DFT results

Q: What does r2SCAN give for tetragonal silver indium diselenide [I41/amd]?
A: The volume of the conventional unit cell (16 atoms) is 361.9 Å³ and the volume per atom is 22.62 Å³.

Task: estimate the r2SCAN result for tetragonal CaSnN2 [I-42d].
Answer: volume of the unit cell (Z = 4) 252.5 Å³ and volume per atom 15.78 Å³

Q: What does SCAN give for tetragonal InAlO3 [I4/mcm]?
A: The unit cell volume (20 atoms) is 196.5 Å³ and the volume per atom is 9.823 Å³.

Q: What does HSE06 give for rhombohedral Fr4CaP2 [R-3m]?
A: The unit cell volume (hexagonal axes, Z = 3) is 1121 Å³.

Q: What does r2SCAN give for trigonal CoCu3Ga6 [P3m1]?
A: The unit-cell volume is 143.4 Å³, the number of formula units Z is 1 and the volume per atom is 14.34 Å³.

Task: estimate the r2SCAN result for monoclinic VZn2Ga [C2/m].
Answer: volume of the conventional unit cell (8 atoms) 109.5 Å³

Task: estimate the PBE result for monoclinic ordered Hf0.5Ti0.5Si2 [P2/c].
Answer: volume of the conventional unit cell (12 atoms) 182.4 Å³

Q: What does SevenNet-0 (machine-learned potential) give for trigonal Sn2Ge3Si7 [P3m1]?
A: The unit cell volume is 279.8 Å³ and the number of atoms in the cell is 12.

Task: estimate the HSE06 result for wurtzite indium(III) nitride [P63mc].
Answer: unit cell volume (4 atoms) 61.80 Å³ and volume per atom 15.45 Å³

Q: What does r2SCAN give for orthorhombic Ba2CuPd3Zn4 [C222]?
A: The conventional cell volume (20 atoms) is 417.3 Å³.

Q: What does CHGNet 0.3.0 (machine-learned potential) give for cubic boron antimonide [F-43m]?
A: The cell volume (8 atoms) is 146.9 Å³.

Q: What does r2SCAN give for tetragonal CaAg2S2 [I41/amd]?
A: The unit cell volume is 432.7 Å³ and the number of formula units Z is 4.

Q: What does optB88-vdW give for cubic cesium calcium chloride?
A: The unit cell volume (5 atoms) is 155.2 Å³.

Task: estimate the LDA result for tetragonal Zn3S2Te [I-4m2].
Answer: volume of the conventional unit cell 253.1 Å³ and number of formula units Z 2

Task: estimate the r2SCAN result for tetragonal CrCoIrPdPtZn3 [P4mm].
Answer: cell volume 1082 Å³ and number of atoms in the cell 80

Q: What does r2SCAN give for rhombohedral Rh4P4Se3S [R3]?
A: The unit-cell volume (hexagonal axes, 36 atoms) is 581.4 Å³.

Task: estimate the r2SCAN result for hexagonal Al3Ge [P63/mmc].
Answer: unit cell volume (8 atoms) 132.2 Å³

Q: What does SevenNet-l3i5 (machine-learned potential) give for rhombohedral Ir3Ge4 [R-3m]?
A: The unit cell volume (hexagonal axes) is 356.2 Å³ and the number of formula units Z is 3.

Task: estimate the r2SCAN+rVV10 result for monoclinic YBiIrSe5 [P21/m].
Answer: unit cell volume (Z = 8) 1636 Å³

Q: What does r2SCAN give for orthorhombic Ba2SrOs3Ir3B6 [F222]?
A: The volume of the unit cell is 1906 Å³, the number of atoms in the cell is 120 and the volume per atom is 15.88 Å³.

Q: What does PBE give for hexagonal VMoN2 [P-6m2]?
A: The unit cell volume is 75.51 Å³ and the number of formula units Z is 2.

Task: estimate the r2SCAN+rVV10 result for orthorhombic CaZr2TeO8 [Cmmm].
Answer: cell volume V 305.4 Å³, number of formula units Z 2 and volume per atom 12.73 Å³

Task: estimate the r2SCAN+rVV10 result for monoclinic Pb2Sn6Se7S [Cm].
Answer: cell volume V 862.6 Å³, number of atoms in the cell 32 and volume per atom 26.96 Å³

Task: estimate the r2SCAN+D3(BJ) result for tetragonal Y2O2BrI [P4mm].
Answer: conventional cell volume 131.7 Å³, number of formula units Z 1 and volume per atom 21.95 Å³